| crystal | space group | theory | result |
|---|---|---|---|
| Ti₂ZrTa₂Si₅ | R3m | PET-OMAD-S (machine-learned potential) | unit-cell volume (hexagonal axes) 502.3 Å³; number of formula units Z 3 |
| MgNi₅P₃ | Cmcm | r²SCAN | unit-cell volume 456.5 Å³; number of atoms in the cell 36 |
| ordered Ca₀.₅Sr₀.₅F₂ | R3̄m | PBEsol | unit-cell volume (hexagonal axes, 18 atoms) 263.6 Å³ |
| Ta2Nb2Ru5Co | Cm | PBEsol | unit-cell volume (20 atoms) 295.6 Å³ |
| In₆P₃AsSb₂ | P3m1 | PBEsol | unit-cell volume 345.8 Å³; number of atoms in the cell 12 |
| Fe₃CoPdAu | Amm2 | PBEsol | unit-cell volume 153.2 Å³; number of formula units Z 2 |
| Rb₂MnSe₃ | Cmcm | r2SCAN+rVV10 | unit-cell volume (Z = 4) 727.0 Å³ |
| Sn3SSe5 | P3m1 | rVV10 | unit-cell volume 238.0 Å³; number of formula units Z 1 |
| CsAuClF₂ | I4/mmm | r²SCAN | unit-cell volume 517.2 Å³; number of formula units Z 4 |
| TiPdCuIn | F-43m | MS-PBEl | unit-cell volume 251.4 Å³; number of formula units Z 4 |
| GaSbI | P3̄m1 | vdW-DF-C09 | unit-cell volume (6 atoms) 176.5 Å³ |
| Rh3Cu2Ag2 | I4mm | r²SCAN | unit-cell volume 198.0 Å³; number of formula units Z 2 |